Calculated properties

Q: What does r²SCAN+rVV10 give for Bi4Re2O13 [P1, triclinic]?
A: The conventional cell volume is 314.6 Å³ and the number of atoms in the cell is 19.

Task: estimate the DFT-PBE result for Cd2Hg2S3Se [P3m1, trigonal].
Answer: volume of the conventional unit cell 219.1 Å³ and number of atoms in the cell 8

Q: What does DFT-r2SCAN give for Sr2Pd3Si2 [C2/m, monoclinic]?
A: The unit-cell volume (14 atoms) is 297.1 Å³.

Task: estimate the PET-OMAD-S (machine-learned potential) result for Ti4InGeN2 [P-6m2].
Answer: cell volume 105.8 Å³ and number of atoms in the cell 8

Task: estimate the DFT-PBE result for HfSe2O6 [P21/c, monoclinic].
Answer: cell volume V (Z = 2) 304.2 Å³ and volume per atom 16.90 Å³

Q: What does DFT (LDA) give for BaLuCuCoO5 [P4mm, tetragonal] (remark: doubtful)?
A: The cell volume V (9 atoms) is 102.7 Å³ and the volume per atom is 11.41 Å³.

Task: estimate the DFT-HSE06 result for NaGaW2O8 [P2/c, monoclinic].
Answer: unit cell volume (24 atoms) 279.1 Å³

Task: estimate the DFT-PBE result for LiIr [P-6m2].
Answer: volume of the unit cell 26.97 Å³ and number of formula units Z 1

Task: estimate the DFT-r2SCAN result for NaWN2 [P63/mmc].
Answer: volume of the unit cell (8 atoms) 87.92 Å³

Task: estimate the DFT-r2SCAN result for TaHS [R-3m, rhombohedral].
Answer: cell volume V (hexagonal axes, Z = 6) 247.5 Å³ and volume per atom 13.75 Å³

Q: What does GFN1-xTB (tight binding) give for InGa2AlP4 [P-4m2, tetragonal]?
A: The volume of the unit cell is 183.4 Å³, the number of formula units Z is 1 and the volume per atom is 22.92 Å³.

Q: What does DFT-r2SCAN give for Ag5Nb8O24 [P222]?
A: The unit-cell volume (Z = 1) is 464.7 Å³.

Q: What does DFT-r2SCAN give for CsK2LiGe3Si [Pnma, orthorhombic]?
A: The volume of the conventional unit cell is 997.8 Å³ and the number of formula units Z is 4.

Q: What does DFT-r2SCAN give for Ca3Zn [Cmcm, orthorhombic]?
A: The unit cell volume is 549.8 Å³, the number of formula units Z is 4 and the volume per atom is 34.36 Å³.

Task: estimate the DFT-PBEsol result for TiMo5Ir2 [P-4m2, tetragonal].
Answer: unit-cell volume 120.5 Å³, number of formula units Z 1 and volume per atom 15.06 Å³

Task: estimate the DFT-PBE result for MnTiP2 [P-3m1, trigonal].
Answer: unit cell volume 57.59 Å³, number of formula units Z 1 and volume per atom 14.40 Å³

Q: What does DFT-PBEsol give for YSc2AlN4 [Cccm, orthorhombic]?
A: The volume of the conventional unit cell (Z = 4) is 366.2 Å³.

Q: What does DFT-PBEsol give for ZrMnCoGe [F-43m, cubic]?
A: The cell volume is 212.4 Å³ and the number of atoms in the cell is 16.

Task: estimate the mBEEF result for WNi3Zn2 [P4/mmm, tetragonal].
Answer: volume of the unit cell 72.00 Å³ and number of formula units Z 1

Task: estimate the DFT (LDA) result for LaIrFeB2 [I-4m2, tetragonal].
Answer: conventional cell volume (Z = 2) 140.6 Å³

Q: What does BEEF-vdW give for Ni2PtAl5 [Imm2]?
A: The unit cell volume (16 atoms) is 220.7 Å³.

Task: estimate the PET-OMat-S+D3(BJ) (machine-learned potential) result for SbSBr [Pnma, orthorhombic].
Answer: unit cell volume (12 atoms) 313.3 Å³ and volume per atom 26.11 Å³

Q: What does DFT-HSE06 give for CaAu2Si [R-3m, rhombohedral]?
A: The conventional cell volume (hexagonal axes) is 255.5 Å³ and the number of formula units Z is 3.

Q: What does DFT-r2SCAN give for Zr3IrAu2Al3 [P-62m, hexagonal]?
A: The unit cell volume is 163.3 Å³ and the number of formula units Z is 1.

Task: estimate the DFT (LDA) result for Mg4PdTl [I422, tetragonal].
Answer: cell volume V 243.8 Å³, number of formula units Z 2 and volume per atom 20.31 Å³

Task: estimate the AM05 result for BaMgAl [I4/mmm].
Answer: conventional cell volume 372.9 Å³ and number of formula units Z 4

Task: estimate the DFT-PBEsol result for chalcopyrite CuInTe2.
Answer: unit cell volume (Z = 4) 471.2 Å³

Q: What does SG4 give for BaSrSc4O8 [P-31m, trigonal]?
A: The volume of the conventional unit cell is 230.3 Å³ and the number of atoms in the cell is 14.

Task: estimate the DFT-r2SCAN result for orthorhombic ZnSnN2 [Pna21].
Answer: unit-cell volume 215.5 Å³ and number of atoms in the cell 16

Task: estimate the DFT-PBEsol result for CsHf4O7N [C2/c, monoclinic].
Answer: cell volume V (Z = 4) 906.4 Å³

Q: What does MACE-MPA-0 (machine-learned potential) give for BaAl4 [I4/mmm, tetragonal]?
A: The unit cell volume (10 atoms) is 237.1 Å³ and the volume per atom is 23.71 Å³.

Q: What does r²SCAN+rVV10 give for BaCuSeF [P4/nmm, tetragonal]?
A: The volume of the unit cell (Z = 2) is 160.4 Å³ and the volume per atom is 20.05 Å³.